DFT results

Compound	Space group	Functional	Maximum-to-minimum directional resistivity ratio	Electrical resistivity due to phonon scattering at room temperature along the least resistive direction [μΩ cm]	Square-wire resistivity ρ (w = 8 nm, T = 300 K) [μΩ cm]	Drude relaxation time at room temperature [fs]	Unscreened plasma energy ħω_p calculated with the PBEsol functional [eV]	Phonon-limited electrical resistivity at 77 K from the Ziman formula [μΩ cm]
NiTe	R-3m	DFT-PBEsol	1.90	15.11	25.0	10.8	5.02	3.49